Computed values

We ran HSE on ZnHgMg₂S₄ in No. 156 and found that its volume of the conventional unit cell is 182.3 Å³, its number of atoms in the cell is 8 and its volume per atom is 22.78 Å³. When CuCo₂Ti₃ in No. 123 is calculated with GGA-PBEsol, the volume of the conventional unit cell (Z = 1) is 78.17 Å³ and the volume per atom is 13.03 Å³. When Be₂IrTi in No. 225 is calculated with r²SCAN, the volume of the conventional unit cell is 181.1 Å³ and the number of atoms in the cell is 16. We ran PET-MAD-S 1.6 (machine-learned potential) on Bi₄Sc₂Ag₅Li in No. 12 and found that its volume of the conventional unit cell (Z = 2) is 540.6 Å³. We ran r2SCAN+rVV10 on Pm₃NaSe₄ in No. 221 and found that its volume of the conventional unit cell (8 atoms) is 204.5 Å³. When Hf₅C₄As in No. 71 is calculated with GGA-PBEsol, the volume of the conventional unit cell is 272.3 Å³, the number of atoms in the cell is 20 and the volume per atom is 13.62 Å³. When Al₃CoRu₂ in No. 47 is calculated with GGA-PBE, the volume of the conventional unit cell is 155.9 Å³ and the number of formula units Z is 2. When SnCoAu₂ in No. 225 is calculated with SevenNet-0 (machine-learned potential) (remark: not the ground state), the volume of the conventional unit cell (16 atoms) is 291.2 Å³. We ran r²SCAN on Ti₄MgSe₈ in No. 166 and found that its volume of the conventional unit cell (hexagonal axes) is 873.2 Å³ and its number of atoms in the cell is 39. When IrCuLa₂O₆ in No. 12 is calculated with r2SCAN+U, the volume of the conventional unit cell is 252.8 Å³ and the number of formula units Z is 2. We ran GGA-PBEsol on Pt₆NiGe in No. 123 and found that its volume of the conventional unit cell (Z = 1) is 115.8 Å³. When CoFe₅Mn₂B₄ in No. 6 is calculated with PET-OMat-S (machine-learned potential), the volume of the conventional unit cell is 107.6 Å³ and the number of formula units Z is 1. We ran rigid-ion Morse (force field) on thortveitite-type Sc₂Ge₂O₇ in No. 12 and found that its volume of the conventional unit cell is 276.9 Å³, its number of formula units Z is 2 and its volume per atom is 12.59 Å³. When ThAlSbO₆ in No. 149 is calculated with HSE, the volume of the conventional unit cell is 112.3 Å³, the number of formula units Z is 1 and the volume per atom is 12.48 Å³. We ran SevenNet-0 (machine-learned potential) on Cu₄Pt₃ in No. 139 and found that its volume of the conventional unit cell (14 atoms) is 188.2 Å³. We ran r²SCAN on Cr₂NCl in No. 33 and found that its volume of the conventional unit cell (16 atoms) is 274.1 Å³.